Calculated properties

According to r2SCAN+rVV10 with HSE06 band edges, a film of potassium bismuthide (10-10) on cesium zirconium chloride (111) has a hole barrier from K₃Bi into Cs₂ZrCl₆ of 4.43 eV and an electron barrier from Cs₂ZrCl₆ into K₃Bi of -0.324 eV.

At the DFT-r2SCAN level, BiPt2O4 [I41/a] (remark: metallic, and in good metals electrons carry most of the heat) shows a bulk modulus divided by modulus of rigidity of 3.35, a longitudinal sound velocity of 4.33 km s⁻¹, a vt of 2.00 km s⁻¹, a Debye sound velocity vD of 2.25 km s⁻¹, a Debye temp. of 287 K and a theoretical minimum κL of 0.85 W/m-K.

According to DFT-r2SCAN, AlAsO₄ (aluminium arsenate) [C222₁] has an electron effective mass mn* (density of states) of 0.53 mₑ, a conduction band effective density of states Nc at 300 K of 9.8e+18 cm⁻³, a CB1–CB2 separation of 2.07 eV, a mh of 3.8 mₑ, an effective hole mass for density of states calculations of 3.2 mₑ and a valence band effective density of states Nv at 300 K of 1.5e+20 cm⁻³.

At the DFT-r2SCAN level, Co2Se3 [P-31c] shows a magnetic moment per atom of 0.00 μ_B/atom.

According to DFT-r2SCAN, NaAlP₂S₆ [Fdd2] has a ΔEf of -0.78 eV per atom.

At the DFT-r2SCAN level, MgPtAl [Pnma] shows a nearest-neighbour Pt–Al distance of 2.51 Å and a nearest-neighbour Mg–Pt distance of 2.81 Å.

According to DFT-r2SCAN, Rb3Ag2F9 [P-3m1] has an electron effective mass in the ab plane of 1.6 mₑ and an electron effective mass along the c axis of 14 mₑ.

According to DFT-PBEsol, In₂Ga₄AsPSb₄ [Cm] has a DOS within ~0.4 eV of EF of 0.110 states/eV per atom.

According to DFT-r2SCAN, Sc₂Pt₃CuSi₄ [P-4m2] (remark: metallic, and in good metals electrons carry most of the heat) has a bulk modulus divided by modulus of rigidity of 3.33, a longitudinal sound velocity of 5.03 km s⁻¹, a vt of 2.33 km s⁻¹, a Debye sound velocity vD of 2.63 km s⁻¹, a Debye temp. of 311 K and a theoretical minimum κL of 0.85 W/m-K.

At the r2SCAN+U level, AlCr12Rh7O48 [R3] shows a ΔEf of -1.52 eV per atom.

According to r2SCAN+rVV10 shifted to the HSE06 gap, CsAgPmCl₅ [C2/c] has an index of refraction at 589 nm along a principal axis tilted 34° from a of 1.72, a n (λ = 589 nm, E at 51° to c) of 1.76 and a refractive index for 589 nm light polarised parallel to the b-axis of 1.76.

According to DFT-PBEsol, Mn₅Fe₂Ni₃(110) [P4/mmm] (d_slab = 8.0 Å) (remark: doubtful) has a surface energy per unit area of 2.26 J/m².